{"compound": "As3Se2", "space_group": "R-3m, #166", "method": "DFT-r2SCAN", "relative increase in electrical resistivity with temperature at 300 K [% per K]": 0.35, "electrical resistivity at 77 K [μΩ cm]": 14, "300 K resistivity of a 8 nm line along the most conductive of the three axes [μΩ cm]": 81, "current-weighted electron mean free path at 300 K [nm]": 4.3, "Drude lifetime τD at T = 300 K [fs]": 7.5, "κe (Wiedemann–Franz, 300 K) [W/m-K]": 11}
{"compound": "RhPtSb2", "space_group": "P-3m1, #164", "method": "DFT-r2SCAN", "relative increase in electrical resistivity with temperature at 300 K [% per K]": 0.34, "electrical resistivity at 77 K [μΩ cm]": 4.4, "300 K resistivity of a 8 nm line along the most conductive of the three axes [μΩ cm]": 31, "current-weighted electron mean free path at 300 K [nm]": 5.5, "Drude lifetime τD at T = 300 K [fs]": 5.9, "κe (Wiedemann–Franz, 300 K) [W/m-K]": 35}
{"compound": "DyCd2", "space_group": "P6/mmm, #191", "method": "DFT-r2SCAN", "relative increase in electrical resistivity with temperature at 300 K [% per K]": 0.34, "electrical resistivity at 77 K [μΩ cm]": 6.7, "300 K resistivity of a 8 nm line along the most conductive of the three axes [μΩ cm]": 32, "current-weighted electron mean free path at 300 K [nm]": 4.7, "Drude lifetime τD at T = 300 K [fs]": 5.8, "κe (Wiedemann–Franz, 300 K) [W/m-K]": 25}
{"compound": "Sc3TlB", "space_group": "Pm-3m, #221", "method": "PBEsol with spin–orbit coupling", "relative increase in electrical resistivity with temperature at 300 K [% per K]": 0.39, "electrical resistivity at 77 K [μΩ cm]": 18, "300 K resistivity of a 8 nm line along the most conductive of the three axes [μΩ cm]": 150, "current-weighted electron mean free path at 300 K [nm]": 2.1, "Drude lifetime τD at T = 300 K [fs]": 6.8, "κe (Wiedemann–Franz, 300 K) [W/m-K]": 6.1}